First-principles data

r2SCAN+rVV10 run on Th₇Te₁₂ [P-6] finished: energy of formation = -1.46 eV per atom
PET-MAD-S 1.6 (machine-learned potential) run on Ca₂AuC [Cmcm] finished: energy of formation = 0.01 eV per atom
HSE06 run on chalcopyrite ZnSiAs₂, Li-on-Zn substitution finished: transition level above valence band (0/-1) = 0.03 eV, transition level below conduction band (0/-1) = 1.74 eV
r2SCAN run on cubic perovskite SrMnO₃ finished: shear modulus = 127 GPa, Young's modulus = 313 GPa
HSE06 with spin–orbit coupling run on ordered Ba₀.₅Ca₀.₅ZrO₃ [Imm2], electron carriers finished: highest power factor over relaxation time (300 K) = 15 ×10¹⁰ W/(m K² s), highest power factor over relaxation time (600 K) = 47 ×10¹⁰ W/(m K² s), highest power factor over relaxation time (900 K) = 80 ×10¹⁰ W/(m K² s)
r2SCAN run on Na₃Sr₂SbO₆ (103) [Fddd] finished: surface energy = 0.69 J/m²
r2SCAN+rVV10 run on PtSe₂/TiNBr van der Waals heterostructure finished: binding energy = 11.98 meV/Å², spacing = 3.484 Å, interface dipole = 0.062 eV
r2SCAN, from the optical spectrum run on Nb₆GaC₄ [P6₃/mmc] finished: plasma energy of the free electrons = 3.07 eV